Simulation summary

1. TiCu3Zn (Cmcm): DFT (r2SCAN) average imaginary part of the interband relative permittivity (800–2500 nm) 36
2. Ga1 V1 (No. 123): DFT (r2SCAN) average imaginary part of the interband relative permittivity (800–2500 nm) 12
3. Ca1 In5 O8 (No. 216): DFT (r2SCAN) average imaginary part of the interband relative permittivity (800–2500 nm) 1.1
4. Au2 Ge1 P2 (No. 12): DFT (r2SCAN) average imaginary part of the interband relative permittivity (800–2500 nm) 17
5. Ge3 Rh4 Y2 (No. 64): DFT (r2SCAN) average imaginary part of the interband relative permittivity (800–2500 nm) 38
6. zirconium digermanide (ZrGe2) (No. 63): DFT (r2SCAN) average imaginary part of the interband relative permittivity (800–2500 nm) 34
7. Ru3 Sc2 W1 (No. 164): DFT (r2SCAN) average imaginary part of the interband relative permittivity (800–2500 nm) 30
8. Zr4GaGe (P4/mcc): DFT (r2SCAN) average imaginary part of the interband relative permittivity (800–2500 nm) 31
9. Ru2 Ta2 Y1 (No. 139): DFT (r2SCAN) average imaginary part of the interband relative permittivity (800–2500 nm) 32
10. In4 Li1 Zr3 (No. 123): DFT (r2SCAN) average imaginary part of the interband relative permittivity (800–2500 nm) 23
11. Mn1 Ru4 V5 (No. 123): DFT (r2SCAN) average imaginary part of the interband relative permittivity (800–2500 nm) 39
12. Li1 Rh2 Y3 (No. 164): DFT (r2SCAN) average imaginary part of the interband relative permittivity (800–2500 nm) 32
13. B1 Ir2 Pd1 Sc1 (No. 123): DFT (r2SCAN) average imaginary part of the interband relative permittivity (800–2500 nm) 28
14. Ge1 Rh1 Tb1 (No. 62): DFT (r2SCAN) average imaginary part of the interband relative permittivity (800–2500 nm) 29
15. Ag1 Cd3 Pd2 (No. 123): DFT (r2SCAN) average imaginary part of the interband relative permittivity (800–2500 nm) 19
16. La2 Pb1 Pd2 (No. 127): DFT (r2SCAN) average imaginary part of the interband relative permittivity (800–2500 nm) 33
17. LaLuNi2Al4 (Amm2): DFT (r2SCAN) average imaginary part of the interband relative permittivity (800–2500 nm) 29
18. Ge1 Sn1 Zr1 (No. 63): DFT (r2SCAN) average imaginary part of the interband relative permittivity (800–2500 nm) 37
19. Mn2 N1 Ni1 Rh1 (No. 123): DFT (r2SCAN) average imaginary part of the interband relative permittivity (800–2500 nm) 39
20. Sc2PdPt3Si4 (P-4m2): DFT (r2SCAN) average imaginary part of the interband relative permittivity (800–2500 nm) 22
21. Ga2 Mn1 Ti1 (No. 123): DFT (r2SCAN) average imaginary part of the interband relative permittivity (800–2500 nm) 27
22. ordered Mg0.5Zn0.5Au (No. 123): DFT (r2SCAN) average imaginary part of the interband relative permittivity (800–2500 nm) 22
23. C2 Cu1 In1 Ti4 (No. 187): DFT (r2SCAN) average imaginary part of the interband relative permittivity (800–2500 nm) 31
24. Nb2V3Ga (P63/mmc): DFT (r2SCAN) average imaginary part of the interband relative permittivity (800–2500 nm) 53